DFT results

Formula & Symmetry & System & Functional & Result \\
\hline
tetragonal Ag$_5$Cu$_3$ & I4mm & uniaxial strain ε = -1% along [100] & DFT (r2SCAN) & average volume per atom 15.1 Å³/atom \\
tetragonal Ca$_2$CuAu$_4$Ge$_3$ & P$\bar{4}$m2 & - & DFT (r2SCAN) & unscreened free-electron (Drude) plasma energy 4.85 eV; lowest of the three principal unscreened plasma energies 4.16 eV; lowest plasmon frequency 12.82 eV; plasmonic quality factor −ε$_1$/ε$_2$ at 633 nm 0.30; fraction of incident sunlight absorbed by an opaque specimen 39 %; luminous transmittance T$_{lum}$ for a 10 nm thin film 29 % \\